Computed values

r²SCAN gives ScNi₆Si₆ (space group No. 191) a quadrupole coupling size (Ni) of 9.53 MHz and a highest NQR line (Ni) of 4.89 MHz.

r2SCAN+rVV10 predicts that AcHICl (space group No. 160) has a shear modulus of 15.1 GPa, a Young's modulus of 37.5 GPa, a Poisson ratio of 0.24, a density of 5.70 g/cm³, a hydrostatic bulk modulus of 19.8 GPa and a universal anisotropy index of 2.7.

MACE-MPA-0 (machine-learned potential) gives ordered Cs₀.₅K₀.₅H (space group No. 160) an energy of formation of -0.2 eV/atom.

GGA-PBEsol predicts that ordered Mg₀.₇₅Cd₀.₂₅O (space group No. 65) has an energy of formation of -2.3 eV/atom.

r²SCAN gives Ti8Al15Ge (space group C2) a lattice constant a of 5.572 Å, a lattice constant b of 24.20 Å and a lattice constant c of 5.572 Å.

r²SCAN predicts that TbCd₂ (space group No. 191) has a states at the Fermi level of 0.62 per eV per atom.

r²SCAN predicts that Ti₂Ge (space group No. 194) has a plasma frequency of 0.64 eV, a rms Fermi velocity of 2.10 ×10⁵ m/s, a resistivity times mean free path of 271 ×10⁻¹⁶ Ω m², a lowest plasma frequency of 0.58 eV, a highest plasma frequency of 0.75 eV and a resistivity times mean free path along best axis of 211 ×10⁻¹⁶ Ω m².

r²SCAN gives Ta6VW (space group I4/mmm) a mean Bader basin volume (Ta) of 17.6 Å³, a mean Bader basin volume (V) of 12.3 Å³ and a mean Bader basin volume (W) of 20.8 Å³.

r2SCAN+D4 gives W₇Sb₈S₁₄ (space group No. 143) a density of 6.25 g/cm³ and an energy above competing phases of 40 meV/atom.

r2SCAN+rVV10 gives PbSe(100) [Fm-3m] with a Ti₃SiC₂(10-12) [P6₃/mmc] overlayer a shortest distance across of 2.42 Å.

r2SCAN+rVV10 shifted to the HSE06 gap predicts that C20H12AgN3O3 (space group P-1) has a refractive index at long wavelengths of 1.97, an electronic permittivity of 3.87, a refractive index at 589 nm of 2.11, a birefringence at long wavelengths of 0.769, a birefringence at 589 nm of 0.999 and an onset of direct absorption at 1 per μm of 3.01 eV.

r2SCAN+rVV10 predicts that La₄O (space group No. 221) has an energy of formation of -1.2 eV/atom.